First-principles data

r2SCAN run on Al (space group Fm-3m) finished: volume of the unit cell = 63.43 Å³, number of atoms in the cell = 4
BEEF-vdW run on CsRbNbVN4 (space group F-43m) finished: conventional cell volume (32 atoms) = 648.1 Å³, volume per atom = 20.25 Å³
r2SCAN run on Au₅Ti₃Sr (space group C2/m) finished: volume of the unit cell (Z = 4) = 689.0 Å³
r2SCAN run on Pb₄Sr₂Te₅S (space group C2/m) finished: unit cell volume = 825.5 Å³, number of atoms in the cell = 24, volume per atom = 34.40 Å³